## ilmenite-type MnGeO3 (R-3, no. 148)
PBE+U results
net moment: 0.00 μB/formula unit

## Lu4BC5 (P4/mmm, no. 123)
DFT-r2SCAN results
total magnetic moment: 0.00 μB/formula unit

## UNiSn5 (P4/mmm, no. 123)
DFT (LDA) results
remark: another spin order may be lower
total spin moment per formula unit: 2.10 μB

## Zn2NiFe3O8 (C2/m, no. 12)
r²SCANh results
net moment per formula unit: 0.00 μB

## CuGa2O4 (Cmmm, no. 65)
DFT-r2SCAN results
remark: the magnetic order is undecided
magnetic moment per formula unit: 1.04 μB

## VCl3 (C2/m, no. 12)
r²SCAN+D3(BJ) results
remark: another spin order may be lower
total spin moment: 2.0 μB per formula unit

## Sr2Mn2O5 (Amm2, no. 38)
r²SCAN+U results
total spin moment: 0.00 μB/formula unit

## Ba3Ni3As4 (Imm2, no. 44)
DFT-r2SCAN results
total spin moment: 0.00 μB/formula unit

## BaBiAu2Te2 (P-3m1, no. 164)
optB86b-vdW results
total magnetic moment: 0.00 μB/formula unit

## Ca3LaIr (P4/mmm, no. 123)
DFT-r2SCAN results
net moment: 0.00 μB/formula unit

## CuNiCl3I (P1)
DFT (LDA) results
remark: not the ground state
total magnetic moment: 2.82 μB/formula unit

## MnAlGe2 (Cmcm, no. 63)
DFT-r2SCAN results
net magnetic moment per formula unit: 0.00 μB

## Pt2SeI2 (I-4m2, no. 119)
r²SCAN+rVV10 results
total spin moment per formula unit: 0.00 μB

## CrIr3 (Pm-3m, no. 221)
DFT (LDA) results
total spin moment: 1.09 μB per formula unit

## Th2BeAl2Ge (Imm2, no. 44)
DFT-r2SCAN results
total magnetic moment per formula unit: 0.00 μB

## PuIn2 (P6/mmm)
WC results
remark: not the ground state
total magnetic moment: 5.74 μB/formula unit

## CrHf3Se8 (R-3m, no. 166)
r²SCAN+rVV10 results
total spin moment: 0.00 μB per formula unit

## La2GeI2 (R-3m, no. 166)
vdW-DF3-opt2 results
magnetic moment: 0.00 μB per formula unit

## AcBiTe (Pnma, no. 62)
DFT-r2SCAN results
net moment: 0.00 μB per formula unit

## TiMo2As2S2 (P6_3/mmc, no. 194)
DFT-r2SCAN results
net moment: 0.00 μB per formula unit

## zabuyelite (Li2CO3) (C2/c)
rev-vdW-DF2 results
magnetic moment per formula unit: 0.00 μB

## La2Mn2Rh3B4 (Fmmm, no. 69)
DFT-PBEsol results
remark: another spin order may be lower
total spin moment per formula unit: 3.01 μB

## ZnAlON (P3m1)
DFT-r2SCAN results
total spin moment: 0.00 μB per formula unit

## CsPb2PuO6 (R3, no. 146)
DFT-r2SCAN results
total spin moment: 0.00 μB per formula unit

## La2ScTiO6 (P4/mmm, no. 123)
DFT-PBEsol results
remark: doubtful
net magnetic moment: 0.00 μB per formula unit

## GdCu2Al3 (P6/mmm, no. 191)
rMS-RPBEl results
remark: another spin order may be lower
magnetic moment per formula unit: 7.12 μB

## YbCl2 (Pbca, no. 61)
DFT-r2SCAN results
total magnetic moment per formula unit: 0.00 μB

## NbFeNiAs (Pmm2, no. 25)
r²SCAN+rVV10 results
remark: the magnetic order is undecided
magnetic moment: 3.14 μB per formula unit

## MnPd9Au2 (P4/mmm)
DFT-PBEsol results
remark: another spin order may be lower
magnetic moment per formula unit: 5.24 μB

## Nb2MnIr3 (P2/m, no. 10)
DFT-r2SCAN results
remark: another spin order may be lower
total magnetic moment per formula unit: 1.97 μB

## Pt3Ga2Ge5 (I4/mmm, no. 139)
DFT-r2SCAN results
total spin moment: 0.00 μB/formula unit

## cubic Mg2Sn
DFT-r2SCAN results
net magnetic moment: 0.00 μB/formula unit